DFT results

DFT-r2SCAN predicts that Sr$_3$Pd$_4$Ga$_4$ (I-43m) has a minimum palladium–gallium bond distance d$_{min}$ of 2.45 Å and a minimum strontium–gallium bond distance d$_{min}$ of 3.22 Å.

DFT-r2SCAN gives ν-DyBO3 (P-1) (remark: 4f levels left out) an energy above the convex hull of 23 meV atom⁻¹ and a density of 6.66 g cm⁻³. When DyBO3 (P-1) is measured, the density is 7.113 g/cm³ (χ-DyBO3 (triclinic), polymorph made under high pressure).

DFT-r2SCAN predicts that amorphous Ni-Ta-B alloy (30 at.% Ta and 5 at.% B, balance Ni) (remark: a learned potential made the glass; some cells are partly ordered; not converged) has a 300 K thermopower of 3.1 uV/K.

DFT-r2SCAN predicts that MgMoB4 (Immm, No. 71) has a C$_{44}$ of 163 GPa, a C$_{55}$ of 202 GPa and a C$_{66}$ of 251 GPa.

Boltzmann equation in r2SCAN gives Na2TaNbO4 (Pmma) a fractional contribution of intermode tunnelling to κ$_{ph}$ at room temperature from the phonon Boltzmann equation in r2SCAN of 1.00 %, a κ$_{ph}$ anisotropy (most conductive over least conductive direction) at room temperature in r2SCAN of 6.4, a lowest directional κ$_L$ at room temperature (r2SCAN) of 6.51 W m-1 K-1, a mean phonon Γ/ω (r2SCAN, 300 K) of 0.9 % and an average lattice thermal conductivity at room temperature from the Boltzmann transport equation with r2SCAN of 25.26 W m-1 K-1.

r2SCAN with HSE06 band edges gives a Si interstitial in BaSi$_7$N$_{10}$ (Pc) (remark: further charges may be stable) a zero-phonon line for hole capture in charge state +1 of 2.67 eV, a Franck–Condon shift for hole capture at charge +1 of 1.05 eV, a peak photon energy emitted if hole capture by the +1 charge state is radiative of 1.62 eV and an emission FWHM at room temperature for hole capture in charge state +1 of 0.65 eV.

PET-OMAD-S (machine-learned potential) predicts that a W-for-Ta substitution in TaRhNiZn (I-4m2) (site fraction 1/8) has a ΔE$_{sub}$ of 1.2 eV.

DFT-r2SCAN gives MgCdSnF6 (P312) an electric field gradient (EFG) V$_{zz}$ at magnesium nuclei of 0.26 ×10²¹ V/m², a Mg quadrupolar asymmetry parameter η$_Q$ of 0.00, a magnitude of e²qQ/h at the Mg site of 1.25 MHz, a position of the highest-frequency peak in the magnesium NQR spectrum of 0.375 MHz, an electric field gradient (EFG) V$_{zz}$ at cadmium nuclei of 5.91 ×10²¹ V/m² and a Cd quadrupolar asymmetry parameter η$_Q$ of 0.00.